Calculated properties

formula & symmetry & functional & ΔH$_{mix}$ relative to Ga$_{4}$NAs$_{3}$ (Cm) and In$_{4}$NAs$_{3}$ (Cm) [meV atom⁻¹] \\
\hline
InGa3NAs3 & Cm & HSE & 55.94 \\